Computed values

| Crystal | Symmetry | Method | Remark | Result |
|---|---|---|---|---|
| CaMgAsI | P3m1, trigonal | r2SCAN+rVV10 | - | unit cell volume 117.9 Å³; number of atoms in the cell 4 |
| MnCo2B4 | Immm, orthorhombic | DFT-HSE06 | doubtful | cell volume (14 atoms) 108.1 Å³ |
| HfMnGe | Pnma, orthorhombic | DFT-r2SCAN | - | unit cell volume (12 atoms) 197.9 Å³ |
| SnGe3 | P3m1 | DFT-PBE | - | volume of the unit cell 107.5 Å³; number of formula units Z 1 |
| PtAg7 | Fm-3m, cubic | DFT-r2SCAN | - | cell volume 540.5 Å³; number of formula units Z 4 |
| KPI3 | P-1 | r2SCAN+rVV10 | - | cell volume (10 atoms) 400.6 Å³; volume per atom 40.06 Å³ |
| B2 RhGa | - | DFT-r2SCAN | - | unit cell volume (Z = 1) 27.08 Å³ |
| HfTiPd2Cu2In2 | P-4m2, tetragonal | DFT-r2SCAN | - | volume of the conventional unit cell (8 atoms) 130.2 Å³ |